Computed values

crystal & space group & method & formation energy [eV per atom] \\
\hline
CNb2S2 & P63/mmc, No. 194 & PBE & -0.89 \\